Computed values

HSE run on BaSO₄ (P2₁/c) finished: theoretical minimum direct energy gap = 7.85 eV, ρ_calc = 4.19 g/cm3, decomposition energy ΔEd (compound minus competing phases) = 12 meV atom⁻¹; vs measured: BaSO4 (rhombic, Pnma): density 4.5 g/cm³
r2SCAN+rVV10 run on Bi₃SICl₂ (C2/m) finished: enthalpy of formation = -0.64 eV per atom
PET-OMAD-S (machine-learned potential) run on NbSi₃C₂Ge₂ (Cmm2) finished: frequency of the lowest Γ-point optical mode (negative values denote imaginary frequencies) = -136.7 cm-1
GGA-PBE run on stishovite (SiO2) (P42/mnm), at 5 GPa finished: Hill shear modulus = 208.3 GPa, Hill-averaged Young's modulus = 505.9 GPa, stiffness matrix element C11 = 420.5 GPa, stiffness matrix element C12 = 198.9 GPa, stiffness matrix element C13 = 190.6 GPa; vs measured: SiO2 (stishovite (rutile structure), P42/mnm) at ambient pressure: C11 453 GPa (298 K), C12 211 GPa (298 K), C13 203 GPa (298 K); SiO2 (stishovite, P42/mnm): Young's modulus 536.16 GPa (298 K, isotropic aggregate average from single-crystal elastic constants); SiO2 (stishovite, P42/mnm) at ambient pressure: shear modulus 220 GPa (298 K, Voigt-Reuss-Hill average)
r²SCAN run on FeGaAl (I4mm) finished: ρ_calc = 6.53 g/cm3, decomposition energy ΔEd (compound minus competing phases) = 65 meV atom⁻¹, cohesive energy = 3.82 eV per atom, density of states at the Fermi energy = 0.03 per eV per atom
GGA-PBEsol run on Mg₄ZnCdO₆ (Pm), +0.5% equibiaxial strain in (001) finished: strain energy = 0.509 meV atom⁻¹, average in-plane normal stress (+ tensile, − compressive) = 1.638 GPa
rev-vdW-DF2 run on Tl₂BrF (I4̄m2) finished: enthalpy of formation = -1.26 eV per atom
DFT-LDA run on La2GaAlO6 (C2/m), -0.5% biaxial strain in the (001) plane (remark: doubtful) finished: hole effective mass mh* harmonically averaged over directions = 1.193 mₑ